First-principles data

## CdCl₂ (#166), 2D form, 3-layer
PBE+D3(BJ) results
cleaving energy: 0.20 J/m2

## WNbN₂I₂ (#8), 2D form, 1L nanosheet
PBE+D3(BJ) results
remark: doubtful: the cells may differ in a second way, such as a distortion that only some of them made, so their differences needn't come from the stated change
cleaving energy: 0.13 J/m2

## BiSbSe2Te (P2/m), sheet, 2 layers
PET-OMat-S+D3(BJ) (machine-learned potential) results
cleaving energy: 0.37 J/m2

## Sc₂Sb₂SeTe₅ (#8), 2D form, 2-layer
PBE+D3(BJ) results
cleaving energy: 0.43 J/m2

## WTaSe₄ (#12), 2D form, 2-layer
PBE+D3(BJ) results
cleaving energy: 0.62 J/m2

## SnZrS₄ (#10), 2D form, 5-layer
r2SCAN+rVV10 results
cleaving energy: 0.28 J/m2

## PbHgTe2 (P3m1), sheet, 3 layers
rev-vdW-DF2 results
cleaving energy: 0.29 J/m2

## 2H-WTe₂, 2D form, 2-layer
optB88-vdW results
cleaving energy: 0.38 J/m2